DFT results

CaMg4Pd2 [P42/mnm] was studied in derived from r2SCAN and from the RPA on formation and cohesion (on r2SCAN's orbitals), where its discrepancy in energy of formation between the random-phase approximation and the exchange-correlation functional equals 0.009 eV atom⁻¹.